First-principles data

We ran MACE-MPA-0+D3(BJ) (machine-learned potential) on Ga4In3P6As [R3m, rhombohedral] (+3% biaxial strain in the (0001) plane) and found that its cell volume per atom is 24 Å3/atom.
When F-43m zinc selenide (110) with a Pm-3m cesium lead fluoride (110) overlayer is calculated with r2SCAN+rVV10 with HSE06 band edges, the VBM of CsPbF3 relative to ZnSe is -0.34 eV.
When BeCsSiH5 [P2_1/c, monoclinic] is calculated with G0W0 from r2SCAN (with r2SCAN's spin-orbit coupling added), the computed smallest direct gap from G0W0 with spin-orbit coupling is 6.08 eV and the computed offset of the smallest direct gap above the band gap in G0W0 with SOC is 0.12 eV.
We ran r2SCAN on Ti4GeN2 [Cmcm, orthorhombic] and found that its L* (CIELAB colour) is 77, its a* value is 1, its b* is 7 and its CIELAB chroma C* is 7.
We ran r2SCAN on ordered GaSb0.5P0.5 [I-42d, tetragonal] and found that its ρ is 5.03 g/cm³, its decomposition energy ΔEd (compound minus competing phases) is 37 meV atom⁻¹ and its cohesive energy Ec is 3.25 eV atom⁻¹.
We ran r2SCAN on non-crystalline Fe3Ge2 (remark: a learned potential made the glass; some cells are partly ordered) and found that its mass density is 7.71 g/cm³.
When La4PtSe3 [Cmmm] is calculated with vdW-DF, the DOS near EF (about ±0.2 eV) is 0.745 states/eV per atom.
When intermetallic Ag2Au4Ga [C2/m, monoclinic] is calculated with r2SCAN, the E_f is 0.0 eV atom⁻¹.
When the barium lanthanum copper oxide BaLa2CuO5 [I4/mcm, tetragonal] is calculated with r2SCAN, the dE_g/dP is -5.3 meV/GPa, the computed V(dE_g/dV) is 0.63 eV, the computed direct-gap volume deformation potential aV is 0.51 eV, the logarithmic derivative of the magnetic moment with respect to volume is 0.13 and the modulus of hydrostatic compression is 119 GPa.
We ran HSE06 on C on Al's site next to C on Al's site in alpha-Al2O3 [R-3c] (remark: shallow levels aren't counted) and found that its maximum stable charge is 4 e.
We ran r2SCAN on intermetallic Pt2Ag3 [I4/mmm, tetragonal] and found that its elastic constant C33 is 184.8 GPa, its elastic constant C44 is 53.48 GPa, its isotropic Poisson ratio (VRH) is 0.379, its isotropic aggregate VP is 3.811 km/s, its transverse elastic wave velocity in the polycrystal is 1.685 km/s and its Debye temperature (elastic) is 223.2 K.
When AuAlS2 [C2/c] is calculated with PBEsol, the wavenumber of the lowest-lying optical phonon at the Brillouin zone centre (negative if imaginary) is 54.66 cm-1.
When ordered MgTe0.5Se0.5 [P3m1, trigonal] is calculated with r2SCAN and r2SCAN+rVV10 (remark: signs depend on the cell's orientation), the bare electronic contribution to r33 is 0.74 pm/V, the bare electronic contribution to r13 is -0.50 pm/V, the bare electronic contribution to r22 is 0.15 pm/V and the bare electronic contribution to r51 is -0.49 pm/V.
We ran r2SCAN on V6CoAs [Pm-3] and found that its interband imaginary permittivity ε″ at 0.5 eV is 96, its interband imaginary permittivity ε″ at 0.75 eV is 60, its interband imaginary permittivity ε″ at 1 eV is 56, its interband imaginary permittivity ε″ at 1.25 eV is 64, its interband imaginary permittivity ε″ at 1.5 eV is 55 and its interband imaginary permittivity ε″ at 2 eV is 31.
We ran r2SCAN+rVV10 with HSE06 band edges on the point defect V_Ag in silver niobium sulfide Ag3NbS4 [P-43m, cubic] (in the growth that favours it most) and found that its defect formation energy of the 0 charge state for EF at the valence band edge is 1.33 eV and its defect formation energy of the -1 charge state for EF at the valence band edge is 1.60 eV.
We ran r2SCAN on ordered Zr2Sn0.5Ge0.5C [P-6m2, hexagonal] and found that its germanium 4s band centre (filled states only, Fermi level at zero) is -8.63 eV, its per-atom electron population of the occupied Ge(4p) states is 2.8, its germanium 4p band centre (filled states only, Fermi level at zero) is -2.66 eV, its per-atom electron population of the occupied C(2p) states is 3.3 and its carbon 2p band centre (filled states only, Fermi level at zero) is -3.38 eV.